DFT results

Cr7Sr8TeO32 in P1 / r²SCAN / unit cell volume: 697.4 Å³ / number of formula units Z: 1
Sn2Zn2GeO8 in C2/m / TPSS / unit cell volume: 331.1 Å³ / number of atoms in the cell: 26 / volume per atom: 12.73 Å³
In2CdSeS3 in P1 / MACE-MPA-0+D3(BJ) (machine-learned potential) / unit cell volume: 183.9 Å³ / number of formula units Z: 1
Tc8ZrSc3 in P3m1 / r²SCAN / unit cell volume (12 atoms): 202.0 Å³ / volume per atom: 16.83 Å³